Formula; Space group; Theory; Unit-cell volume (Z = 4) [Å³]; Volume per atom [Å³]
Cu₆TiWSe₈; F-43m, no. 216; r2SCAN meta-GGA; 1395; 21.80